First-principles data

We ran r2SCAN with HSE06 band edges on an oxygen atom occupying an arsenic lattice site in Be₂Si₂As₃P (C2, #5) (lattice site 2a (0 0.24 0), growth environment most favourable for its incorporation) and found that its defect formation energy at the valence band maximum (q = +1) is 2.49 eV, its defect formation energy at the valence band maximum (q = -1) is 4.68 eV and its defect formation energy at the valence band maximum (q = -2) is 6.85 eV. We ran r2SCAN+rVV10 on C₁₂H₂₂CdN₄O₁₄ (P1̄, #2) and found that its average volume of nitrogen atoms by Bader partitioning is 13.5 Å3, its average volume of hydrogen atoms by Bader partitioning is 3.0 Å3, its average volume of cadmium atoms by Bader partitioning is 15.5 Å3, its average volume of carbon atoms by Bader partitioning is 7.0 Å3 and its average volume of oxygen atoms by Bader partitioning is 17.4 Å3. We ran r2SCAN with HSE06 band edges on V vacancy in ZnV2O6 (Pbcn) and found that its no. of unpaired electrons for defect charge +1 is 0.00, its no. of unpaired electrons for defect charge 0 is 1, its no. of unpaired electrons for defect charge -1 is 0.00, its no. of unpaired electrons for defect charge -2 is 1, its no. of unpaired electrons for defect charge -3 is 0.00 and its no. of unpaired electrons for defect charge -4 is 1. When Zr₅TiSi₄ (P4/m, #83) is calculated with r2SCAN+SOC, the V/N is 18 Å³ per atom. We ran HSE06 on a complex of a phosphorus atom occupying a silicon lattice site and a scandium atom occupying a silicon lattice site in 4H-silicon carbide (P6₃mc, #186) and found that its (+1/0) donor level above the valence band is 0.17 eV and its (+1/0) donor level below the conduction band is 2.97 eV. When LaMgGeBr (R3̄m, #166) is calculated with r2SCAN+rVV10, the bulk modulus B is 32 GPa. When Al₄As₂S₃ (Cmc2₁, #36) (start: r²SCAN, carriers: electrons) is calculated with G₀W₀@r2SCAN, with spin-orbit coupling where it matters, averaged at 300 K, over all directions, the mean G₀W₀ electron effective mass is 0.50 m₀. When Na₂Mo₂O₇ (sodium dimolybdate) (P1̄, #2) is calculated with PBEsol, the density ρ is 3.681 g/cm³, the mean nearest-neighbour distance is 1.866 angstrom, the a-axis length is 6.117 angstrom, the cell parameter along the b axis is 7.565 angstrom and the mean radius of the first coordination shell around the sodium site is 2.337 angstrom. Experimentally, Na2Mo2O7 (orthorhombic, Cmce) has a density of 3.53 g/cm³. We ran r²SCAN on Sr2Mg3ZnSn4 (P-4m2) and found that its ε″ (interband, 0.5 eV) is 22, its ε″ (interband, 0.75 eV) is 9.6, its ε″ (interband, 1 eV) is 7.7, its ε″ (interband, 1.25 eV) is 7.2, its ε″ (interband, 1.5 eV) is 12 and its ε″ (interband, 2 eV) is 18. We ran r2SCAN+rVV10 on Cs₃TlW₂S₈ (P3̄m1, #164) and found that its number of electrons in occupied 5p states per Cs atom is 6.0, its DOS-weighted average of E − E_VBM over occupied Cs 5p states is -7.40 eV, its number of electrons in occupied 6s states per Tl atom is 1.9, its DOS-weighted average of E − E_VBM over occupied Tl 6s states is -3.82 eV, its number of electrons in occupied 6p states per Tl atom is 1.0 and its number of electrons in occupied 5d states per W atom is 4.6. We ran r²SCAN on a configurationally random alloy of Ni₃Si₀.₂₅Ga₀.₇₅ (Pm3̄m, #221) and found that its ΔE_mix is 1.3 meV per atom, its regular solution parameter Ω is 0.029 eV per shared site, its net magnetic spin moment μ_spin is 0.20 μB per atom, its density ρ is 8.96 g/cm³ and its unit-cell volume increase over the Vegard value is 0.0 %. When HgSb₂ (P3̄m1, #164) is calculated with r²SCAN, the plasma frequency is 5.1 eV, the rms Fermi velocity is 1.00 ×10⁶ m/s, the spin-summed density of states at the Fermi energy is 0.30 per eV per atom, the electron-phonon coupling parameter λ_ep is 0.78, the transport e-ph coupling strength (λ_tr) is 0.76 and the energy below which phonons contribute 50% of the transport coupling constant λ_tr is 5.6 meV. When Cs₅Na₄Bi (P4/m, #83) (wavelength: 555, thickness: 200) is calculated with r2SCAN+rVV10, the red–green coordinate a* is -7, the b* component in CIE L*a*b* color space is -4, the C* (CIE L*C*h) is 8, the solar absorption efficiency of a flat surface is 62 %, the visible light transmission (VLT) at 200 nm film thickness is 0.00 % and the hyperbolic bandwidth is 0.00 eV. When YCu₂GaGe (P4/nmm, #129) is calculated with r²SCAN (remark: metallic, and in good metals electrons carry most of the heat), the B/G ratio is 1.90, the speed of sound (longitudinal) is 5.12 km/s, the transverse sound velocity is 2.85 km/s, the mean sound speed is 3.17 km/s, the θ_D is 370 K and the minimum lattice thermal conductivity κ_min is 0.92 W/m·K. We ran r2SCAN+rVV10 on C12H8Cl6O2 (P-1) and found that its electron effective mass m_e* (3° off the b-axis) is 4.7 m₀ and its electron effective mass at 5° from the normal to the bc plane is 24 m₀. When MgTiZn₂ (P4/mmm, #123) is calculated with r²SCAN, the reflectance at 450 nm is 53 %, the reflectance at 550 nm is 55 %, the reflectance at 633 nm is 51 % and the reflectance at 650 nm is 51 %. When Li₂CeSmSe₄ (P2/m, #10) is calculated with r²SCAN (remark: 4f levels left out), the calculated minimum direct energy gap is 0.74 eV. When La4GeAsS2 (P2/m) is calculated with r2SCAN+rVV10, the N(E_F) is 0.27 per eV per atom. When AgCuSO₄ (Fdd2, #43) (non-spin-polarized) is calculated with HSE06, the calculated minimum direct energy gap is 3.10 eV and the density ρ is 4.43 g/cm³. We ran r²SCAN on Pb₅SO₈ (P2₁/c, #14) ((001) biaxial strain, ε_∥ = +2%, ε_⊥ = 0) (remark: doubtful: the cell may not be fully relaxed) and found that its calculated E_g (direct) is 2.901 eV. We ran r²SCAN on BaBr₂·H₂O (Pnma, #62) and found that its energy above hull (E_hull) is 0.0 meV per atom, its crystal binding energy relative to isolated atoms is 3.85 eV/atom and its density ρ is 4.10 g/cm³. Experimentally, it has a density of 4.18 g/cm³. We ran HSE06 on W₂N (ditungsten nitride) (P6₃/mmc, #194) ((101̄0) biaxial strain, ε_∥ = +4.5%, ε_⊥ = 0) (remark: without LO-TO splitting) and found that its highest phonon wavenumber at q = 0 (without LO–TO splitting) is 487 cm-1. When Y2MoAl3 (R-3m) is calculated with r²SCAN, the bulk modulus B is 96 GPa. When KEuSiS₄ (P2₁, #4) is calculated with r²SCAN, the u_rms(K) along a at 298 K is 0.191 angstrom, the root mean square displacement (RMSD) of K along the crystallographic b axis at 298 K is 0.193 angstrom, the r.m.s. amplitude of thermal vibration of K along the c-axis at T = 298 K is 0.139 angstrom, the u_rms(Eu) along a at 298 K is 0.100 angstrom, the root mean square displacement (RMSD) of Eu along the crystallographic b axis at 298 K is 0.114 angstrom and the r.m.s. amplitude of thermal vibration of Eu along the c-axis at T = 298 K is 0.117 angstrom.